compound, space group, system, functional, remark, result
Ga5Yb, "I4/mmm, no. 139", positive charge carriers (holes), r²SCAN with spin–orbit coupling, "The undoped crystal's own electrons and holes change the coefficient by 10 μV/K or more up to 10²¹ per cm³ at 300 K, up to 10²¹ at 600 K and up to 10²¹ at 900 K, and the second set's often at heavier doping and lower temperature too. Those values, of which some even have their sign reversed, hang on the overlap, and on giving electrons and holes the same relaxation time. r2SCAN can close a real gap", S at carrier concentration 1e+18 cm⁻³ and T = 600 K -32 μV K⁻¹; S at carrier concentration 1e+19 cm⁻³ and T = 600 K -32 μV K⁻¹; S at carrier concentration 1e+20 cm⁻³ and T = 600 K -33 μV K⁻¹; S at carrier concentration 1e+21 cm⁻³ and T = 600 K -43 μV K⁻¹
rhombohedral Bi, -, positive charge carriers (holes), r²SCAN with spin–orbit coupling, "The undoped crystal's own electrons and holes change the coefficient by 10 μV/K or more up to 10¹⁹ per cm³ at 300 K, up to 10²⁰ at 600 K and up to 10²⁰ at 900 K, and the second set's often at heavier doping and lower temperature too. Those values, of which some even have their sign reversed, hang on the overlap, and on giving electrons and holes the same relaxation time. r2SCAN can close a real gap. HSE06 gives these bands no gap", S at carrier concentration 1e+18 cm⁻³ and T = 600 K -30 μV K⁻¹; S at carrier concentration 1e+19 cm⁻³ and T = 600 K -5 μV K⁻¹; S at carrier concentration 1e+20 cm⁻³ and T = 600 K 180 μV K⁻¹; S at carrier concentration 1e+21 cm⁻³ and T = 600 K 122 μV K⁻¹
CuH10C10P2O2I, "C2, no. 5", positive charge carriers (holes), HSE06 with spin–orbit coupling, -, S at carrier concentration 1e+18 cm⁻³ and T = 600 K 660 μV K⁻¹; S at carrier concentration 1e+19 cm⁻³ and T = 600 K 461 μV K⁻¹; S at carrier concentration 1e+20 cm⁻³ and T = 600 K 260 μV K⁻¹; S at carrier concentration 1e+21 cm⁻³ and T = 600 K 41 μV K⁻¹
wolframite-type MgWO4, P2/c, holes, HSE06 with spin–orbit coupling, -, S at carrier concentration 1e+18 cm⁻³ and T = 600 K 833 μV K⁻¹; S at carrier concentration 1e+19 cm⁻³ and T = 600 K 635 μV K⁻¹; S at carrier concentration 1e+20 cm⁻³ and T = 600 K 437 μV K⁻¹; S at carrier concentration 1e+21 cm⁻³ and T = 600 K 243 μV K⁻¹
ordered GeTe0.8Se0.2, "C2/m, no. 12", conduction electrons, HSE06 with spin–orbit coupling, -, S at carrier concentration 1e+19 cm⁻³ and T = 600 K -360 μV K⁻¹; S at carrier concentration 1e+20 cm⁻³ and T = 600 K -216 μV K⁻¹
Al2AuCuTe4, "I-4, no. 82", conduction electrons, r²SCAN with spin–orbit coupling, -, S at carrier concentration 1e+18 cm⁻³ and T = 600 K -328 μV K⁻¹; S at carrier concentration 1e+19 cm⁻³ and T = 600 K -165 μV K⁻¹; S at carrier concentration 1e+20 cm⁻³ and T = 600 K -135 μV K⁻¹
Hf2Ni2AlSb, I-42d, holes, r²SCAN with spin–orbit coupling, "The undoped crystal's own electrons and holes change the coefficient by 10 μV/K or more up to 10¹⁹ per cm³ at 600 K and up to 10²⁰ at 900 K, and the second set's often at heavier doping and lower temperature too. Those values, of which some even have their sign reversed, hang on the gap, and on giving electrons and holes the same relaxation time. HSE06 gives these bands a gap of 0.59 eV", S at carrier concentration 1e+18 cm⁻³ and T = 600 K 42 μV K⁻¹; S at carrier concentration 1e+19 cm⁻³ and T = 600 K 537 μV K⁻¹; S at carrier concentration 1e+20 cm⁻³ and T = 600 K 366 μV K⁻¹; S at carrier concentration 1e+21 cm⁻³ and T = 600 K 178 μV K⁻¹
ZnGeSe2, P3m1, electrons, r²SCAN with spin–orbit coupling, -, S at carrier concentration 1e+18 cm⁻³ and T = 600 K -563 μV K⁻¹; S at carrier concentration 1e+19 cm⁻³ and T = 600 K -369 μV K⁻¹; S at carrier concentration 1e+20 cm⁻³ and T = 600 K -208 μV K⁻¹; S at carrier concentration 1e+21 cm⁻³ and T = 600 K -93 μV K⁻¹
AgInS4Sn, "Imma, no. 74", positive charge carriers (holes), r²SCAN with spin–orbit coupling, "The undoped crystal's own electrons and holes change the coefficient by 10 μV/K or more up to 10¹⁹ per cm³ at 900 K, and the second set's often at heavier doping and lower temperature too. Those values hang on the gap, and on giving electrons and holes the same relaxation time. r2SCAN usually makes a gap too narrow. HSE06 gives these bands a gap of 1.45 eV", S at carrier concentration 1e+18 cm⁻³ and T = 600 K 770 μV K⁻¹; S at carrier concentration 1e+19 cm⁻³ and T = 600 K 573 μV K⁻¹; S at carrier concentration 1e+20 cm⁻³ and T = 600 K 376 μV K⁻¹; S at carrier concentration 1e+21 cm⁻³ and T = 600 K 185 μV K⁻¹
CuPbTb, "P6_3mc, no. 186", conduction electrons, HSE, -, S at carrier concentration 1e+18 cm⁻³ and T = 600 K -20 μV K⁻¹; S at carrier concentration 1e+19 cm⁻³ and T = 600 K -20 μV K⁻¹; S at carrier concentration 1e+20 cm⁻³ and T = 600 K -21 μV K⁻¹; S at carrier concentration 1e+21 cm⁻³ and T = 600 K -23 μV K⁻¹
monticellite (CaMgO4Si), -, conduction electrons, r²SCAN with spin–orbit coupling, -, S at carrier concentration 1e+18 cm⁻³ and T = 600 K -486 μV K⁻¹; S at carrier concentration 1e+19 cm⁻³ and T = 600 K -291 μV K⁻¹; S at carrier concentration 1e+20 cm⁻³ and T = 600 K -120 μV K⁻¹
Ge3O9Sb2, "P6_3/m, no. 176", conduction electrons, HSE06 with spin–orbit coupling, -, S at carrier concentration 1e+18 cm⁻³ and T = 600 K -663 μV K⁻¹; S at carrier concentration 1e+19 cm⁻³ and T = 600 K -465 μV K⁻¹; S at carrier concentration 1e+20 cm⁻³ and T = 600 K -269 μV K⁻¹; S at carrier concentration 1e+21 cm⁻³ and T = 600 K -88 μV K⁻¹